Calculated properties

crystal	symmetry	system	method	remark	result
tetragonal CuHg2GaS4	I-4	mercury vacancy, site 2c at 0 0.5 0.25, in the growth that favours it most	r²SCAN with HSE06 band edges	-	formation energy at the VBM for charge state +2 1.80 eV; formation energy at the VBM for charge state +1 1.90 eV; formation energy at the VBM for charge state 0 1.74 eV; formation energy at the VBM for charge state -1 1.87 eV; formation energy at the VBM for charge state -2 2.07 eV
bodieite (Bi2(SO4)(TeO3)2)	-	nitrogen atom occupying an oxygen lattice site, site 8f at 0.2 0.39 0.01, in the growth that favours it most	r²SCAN with HSE06 band edges	further charges may be stable	formation energy at the VBM for charge state +3 -1.45 eV; formation energy at the VBM for charge state +2 0.35 eV; formation energy at the VBM for charge state +1 2.23 eV; formation energy at the VBM for charge state 0 3.91 eV; formation energy at the VBM for charge state -1 5.41 eV
sodalite-type Mg4P6N12S	-	nitrogen vacancy, in the growth that favours it most	r²SCAN with HSE06 band edges	-	formation energy at the VBM for charge state -3 19.30 eV
tetragonal Cu2CdSnTe4	I-42m	tellurium vacancy, in the growth that favours it most	r²SCAN+rVV10 with HSE06 band edges	further charges may be stable	formation energy at the VBM for charge state 0 1.55 eV
YSc3O6	P21/m	Y on Sc's site, site 2e at 0.68 0.25 0.01, in the growth that favours it most	r²SCAN with HSE06 band edges	-	formation energy at the VBM for charge state 0 0.15 eV
CdZn4S5	P3m1	N on S's site, site 1b at 1/3 2/3 0.39, in the growth that favours it most	r²SCAN with HSE06 band edges	-	formation energy at the VBM for charge state 0 2.91 eV; formation energy at the VBM for charge state -1 3.14 eV
SrCuTeF	P4/nmm	I on Te's site, in the growth that favours it most	r²SCAN with HSE06 band edges	-	formation energy at the VBM for charge state +1 0.47 eV; formation energy at the VBM for charge state 0 2.64 eV; formation energy at the VBM for charge state -1 4.18 eV
monoclinic Ga4SiO8	C2/m	manganese atom occupying a gallium lattice site, site 4i at 0.46 0 0.28, in the growth that favours it most	r²SCAN with HSE06 band edges	further charges may be stable	formation energy at the VBM for charge state -1 4.04 eV
CuPt-ordered GaAs0.5P0.5	R3m	silicon atom occupying a gallium lattice site, site 3a at 0 0 0, in the growth that favours it most	r²SCAN with HSE06 band edges	-	formation energy at the VBM for charge state +1 -0.56 eV; formation energy at the VBM for charge state 0 1.28 eV; formation energy at the VBM for charge state -1 3.38 eV
cubic Zn4P6ON12	I-43m	fluorine atom occupying an oxygen lattice site, in equilibrium with the phases into which the crystal would decompose	r²SCAN with HSE06 band edges	-	formation energy at the VBM for charge state +1 -1.49 eV; formation energy at the VBM for charge state 0 1.74 eV; formation energy at the VBM for charge state -1 4.78 eV
MgCd3Te4	P-43m	interstitial Te, in the growth that favours it most	r²SCAN+rVV10 with HSE06 band edges	-	formation energy at the VBM for charge state +3 1.98 eV; formation energy at the VBM for charge state +2 1.22 eV; formation energy at the VBM for charge state +1 1.50 eV; formation energy at the VBM for charge state 0 1.83 eV; formation energy at the VBM for charge state -1 4.09 eV; formation energy at the VBM for charge state -2 6.79 eV
Ta2Pt3Se8	Pbam	Pt on Ta's site, in the growth that favours it most	r²SCAN with HSE06 band edges	-	formation energy at the VBM for charge state -3 6.06 eV